DFT results

At the r²SCAN level, LaYAl<sub>2</sub> (Imm2) shows a color coordinate L* of 81, a color coordinate a* of 1, a b* coordinate in CIELAB colour space of -1 and a C*<sub>ab</sub> of 1.

According to r²SCAN, L10 NiCu has a color coordinate L* of 82, a color coordinate a* of 0.00, a b* coordinate in CIELAB colour space of 3 and a C*<sub>ab</sub> of 3.

At the r²SCAN level, VMnRuGe (F-43m) shows a color coordinate L* of 85, a color coordinate a* of -6, a b* coordinate in CIELAB colour space of 6 and a C*<sub>ab</sub> of 9.

At the r²SCAN level, Zr<sub>2</sub>Ni<sub>9</sub>Sn (P4/mmm) shows a color coordinate L* of 83, a color coordinate a* of 3, a b* coordinate in CIELAB colour space of 6 and a C*<sub>ab</sub> of 7.